Calculated properties

SmHoO₂Se (space group P2₁/m) was studied in r2SCAN, where its hole effective mass along b equals 0.34 m0, its hole effective mass at 5° from [101] equals 2.4 m0 and its hole effective mass at 4° from [101̄] equals 15 m0.
RePt₂ (space group Immm) was studied in r2SCAN, where its mean atomic volume equals 14.8 Å3/atom.
Mo0.5W0.5Te2 on GeH was studied in r²SCAN+rVV10 with HSE06 band edges, where its CBO (Mo₀.₅W₀.₅Te₂ relative to GeH) equals -0.458 eV.
NaScF₄ (space group P3₁) was studied in r2SCAN, where its bulk modulus of elasticity equals 66.0 GPa.
LaUO₂Cl₂ (space group P4mm) was studied in r²SCAN+U, where its mh* (ab plane) equals 8.9 m0.
SrCaPdAu (space group F4̄3m) was studied in r2SCAN, where its small-sphere absorption in water over the 400–700 nm range equals 29 μm²/μm³ and its small-sphere absorption in water over the 700–1350 nm range equals 8.7 μm²/μm³.
Ba₃Ta₂MoO₉ (space group P3̄m1) (T = 600 K) was studied in r²SCAN+U, where its phonon frequency below which 50% of the heat is carried equals 72 cm⁻¹ and its phonon frequency below which 90% of the heat is carried equals 303 cm⁻¹.
BeCdSi₂P₄ (space group I4̄) was studied in LDA, where its harmonic mean of the directional hole effective masses equals 0.300 m0.
Within PBEsol, Al₂Se₂Te (space group Immm) is found to have a softest optical mode frequency at q = 0 (negative if unstable) of 13.60 cm⁻¹.
Within HSE06, Tl2UGeS4 (space group P2/m) is found to have a calculated band gap of 1.48 eV.
Mo2C (space group P-31m) (at 600 K) was studied in r2SCAN (remark: metallic, and in good metals electrons carry most of the heat; by r2SCAN, their part is 15 W/(m K) at 300 K; the lattice part leaves out scattering by electrons, so may be too high), where its κ_lat equals 8.7 W/(m·K), its lattice thermal conductivity without isotope scattering equals 11 W/(m·K), its lattice thermal conductivity at a grain size of 100 nm equals 6.5 W/(m·K), its phononic thermal diffusivity equals 2.8 mm²/s, its volumetric heat capacity at constant volume equals 3.11 MJ/(m³ K) and its heat-capacity-weighted anharmonic linewidth (% of frequency) equals 0.52.
Within r²SCAN+rVV10 with HSE06 band edges, the lead telluride (100)/platinum(II) sulfide (101) interface is found to have a VBO (PbTe relative to PtS) of 0.47 eV.
Within r2SCAN, U₂SnN₂ (space group I4/mmm) is found to have a maximum ρλ over the transport axes of 66.4 ×10⁻¹⁶ Ω m² and a current spin polarisation P of -58 %.
Within r2SCAN, HfZr₂Ir₂In₃ (space group Amm2) is found to have a hafnium electric field gradient (EFG) asymmetry parameter of 0.28, an EFG tensor eigenvalue Vzz for Zr of 10.6 ×10²¹ V/m² and a zirconium electric field gradient (EFG) asymmetry parameter of 0.28.
Hole carriers in ZnSiN₂ (space group I4̄2d) was studied in r²SCAN + spin-orbit coupling, where its maximum S²σ/τ at 300 K equals 18 ×10¹⁰ W/(m K² s), its maximum S²σ/τ at 600 K equals 47 ×10¹⁰ W/(m K² s) and its maximum S²σ/τ at 900 K equals 59 ×10¹⁰ W/(m K² s).
Al on Mg's site in BaSrMgSi2O7 (space group P21) was studied in DD-RSH-CAM, where its transition level (+1/-1) above Ev equals 7.73 eV and its transition level (+1/-1) below Ec equals 0.89 eV.
TaCu₂ (space group I4/mmm) was studied in HSE06 (remark: without LO-TO splitting), where its ω_max(Γ) equals 217 cm⁻¹.
Within r2SCAN, HfAgAu (space group P4/mmm) is found to have a silver electric field gradient (EFG) asymmetry parameter of 0.00.
Within MACE-MPA-0 (machine-learned potential), Na₃TeF (space group Pm3̄m) (-2.4% (001) biaxial strain, out-of-plane dimension fixed) is found to have a softest optical mode frequency at q = 0 (negative if unstable) of 108.8 cm⁻¹.
AlB₄N₅ (space group I4̄m2) (under an applied pressure of 2.5 GPa) was studied in r²SCAN50, where its calculated smallest valence-to-conduction band gap at the same k-point equals 8.151 eV.
Within r²SCAN+rVV10, the zirconium nitride (100)/SrSi₆N₈(100) interface is found to have a minimum distance across the interface d_min of 1.81 Å and an interface dipole (ID) of -1.98 eV.
Pb2PtO2F2 (space group I4/mmm) was studied in r2SCAN, where its mean atomic volume equals 15.8 Å3/atom.
zincblende GaP was studied in r²SCAN+rVV10, where its magnetic moment equals 0.00 μB per atom.
Mo₂Si₄O₇(PO₄)₄ (space group P1̄) was studied in r²SCAN+U, where its maximum local magnetic moment equals 0.44 μ_B, its μ0M equals 0.00 T and its min(E_non-FM) − EFM equals -2 meV per magnetic atom.